First-principles data

r²SCAN gives NaW$_{3}$O$_{8}$ (Amm2) a photon-energy span of the optically clear window above the lowest-lying plasmon mode of 1.28 eV, an energy width of the hyperbolic regime of 0.21 eV, a CIE 1976 a,b chroma of 61, a L* value of 87, a CIE a* of -8 and a b* (yellowness/blueness) of 60.
r²SCAN gives C$_{17}$H$_{50}$Br (P1) a photon-energy span of the optically clear window above the lowest-lying plasmon mode of 7.30 eV, an energy width of the hyperbolic regime of 0.95 eV, a CIE 1976 a,b chroma of 43, a L* value of 46, a CIE a* of 8 and a b* (yellowness/blueness) of 42.